r²SCAN+rVV10 gives AgPd$_{2}$Te$_{4}$ [P2/m] an E$_{f}$ of -0.24 eV per atom.

LDA predicts that SrCO$_{3}$ (strontium carbonate) [Imm2] has an E$_{f}$ of -2.58 eV per atom. Measurements on SrCO3 (strontianite, Pnma) find a formation enthalpy of -291.9 kcal/mol (298 K).

SevenNet-l3i5 (machine-learned potential) predicts that MgRuIrGe [F$\bar{4}$3m] has an E$_{f}$ of -0.32 eV per atom.

r²SCAN gives Li$_{2}$Se$_{2}$O$_{7}$ [Pnma] an E$_{f}$ of -1.18 eV per atom.

r²SCAN+D3(BJ)-ATM gives Sr$_{2}$SnO$_{2}$SeS [Cm] (remark: doubtful: it includes the strain energy of another functional's geometry) an E$_{f}$ of -2.18 eV per atom.

r²SCAN predicts that SrCu$_{4}$Au$_{8}$ [I4/mmm] has an E$_{f}$ of -0.24 eV per atom.

r²SCAN predicts that SrO$_{2}$ (strontium peroxide) [Pa$\bar{3}$] has an E$_{f}$ of -1.99 eV per atom. In the lab, SrO2 (I4/mmm) shows a formation enthalpy of -633.4 kJ/mol (298 K).

TM predicts that B$_{2}$PAs [P$\bar{4}$m2] has an E$_{f}$ of -0.20 eV per atom.

PET-MAD-S 1.6+D3(BJ) (machine-learned potential) predicts that NaClF$_{6}$ [R$\bar{3}$] has an E$_{f}$ of -1.22 eV per atom.

r²SCAN predicts that Nb2VRu5B2 [P4/mbm] has an E$_{f}$ of -0.55 eV per atom.

r²SCAN gives tetragonal UPd₂Se₄ [I4₁/a, no. 88] an E$_{f}$ of -0.88 eV per atom.

r²SCAN predicts that Ba$_{2}$Pt$_{4}$GaSn$_{3}$ [P$\bar{4}$m2] has an E$_{f}$ of -0.84 eV per atom.